crystal & symmetry & case & functional & result \\
\hline
InSn$_2$Bi & Fm$\bar{3}$m & 119Sn Mössbauer resonance & r2SCAN+rVV10 & isomer shift against CaSnO3 or SnO2 (Sn) 2.92 mm/s; quadrupole splitting (Sn) 0.00 mm/s \\
Ir$_2$ZrSn & P6$_3$/mmc & 119Sn Mössbauer resonance & r²SCAN & isomer shift against CaSnO3 or SnO2 (Sn) 1.37 mm/s; quadrupole splitting (Sn) -1.13 mm/s; field gradient Vzz (Sn) 13.6 ×10²¹ V/m²; field gradient's asymmetry (Sn) 0.00 \\
In$_2$SnO$_5$ & Cmcm & 119Sn Mössbauer resonance & r²SCAN & isomer shift against CaSnO3 or SnO2 (Sn) 0.16 mm/s; quadrupole splitting (Sn) -0.87 mm/s; field gradient Vzz (Sn) 10.1 ×10²¹ V/m²; field gradient's asymmetry (Sn) 0.44 \\
Ba$_2$Sn$_2$Bi & Cmmm & 119Sn Mössbauer resonance & r2SCAN+rVV10 & isomer shift against CaSnO3 or SnO2 (Sn) 2.17 mm/s; quadrupole splitting (Sn) 1.19 mm/s; field gradient Vzz (Sn) -14.4 ×10²¹ V/m²; field gradient's asymmetry (Sn) 0.02 \\
Rb$_2$ThSnTe$_4$ & P2/m & 119Sn Mössbauer resonance & r2SCAN+rVV10 & isomer shift against CaSnO3 or SnO2 (Sn) 3.73 mm/s; quadrupole splitting (Sn) -0.29 mm/s; field gradient Vzz (Sn) 3.48 ×10²¹ V/m²; field gradient's asymmetry (Sn) 0.01 \\
LaRhPdSnSb & P4/nmm & 119Sn Mössbauer spectrum & r²SCAN & isomer shift against CaSnO3 or SnO2 (Sn) 1.76 mm/s; quadrupole splitting (Sn) 1.17 mm/s; field gradient Vzz (Sn) -14.1 ×10²¹ V/m²; field gradient's asymmetry (Sn) 0.00 \\
Y$_2$Ir$_2$Sn & Immm & 119Sn Mössbauer resonance & r²SCAN & isomer shift against CaSnO3 or SnO2 (Sn) 1.53 mm/s; quadrupole splitting (Sn) 1.11 mm/s; field gradient Vzz (Sn) -12.7 ×10²¹ V/m²; field gradient's asymmetry (Sn) 0.59 \\
La2Sn & I4/mmm & 119Sn Mössbauer spectrum & r²SCAN & isomer shift against CaSnO3 or SnO2 (Sn) 1.86 mm/s \\
Y$_6$SnGe$_2$S$_3$ & C2/m & 119Sn Mössbauer resonance & r²SCAN & isomer shift against CaSnO3 or SnO2 (Sn) 1.99 mm/s; quadrupole splitting (Sn) -0.87 mm/s; field gradient Vzz (Sn) 10.2 ×10²¹ V/m²; field gradient's asymmetry (Sn) 0.43 \\
Hf4SnSi & P4/mcc & 119Sn Mössbauer spectrum & r²SCAN & isomer shift against CaSnO3 or SnO2 (Sn) 1.68 mm/s; quadrupole splitting (Sn) -1.32 mm/s; field gradient Vzz (Sn) 15.9 ×10²¹ V/m²; field gradient's asymmetry (Sn) 0.00 \\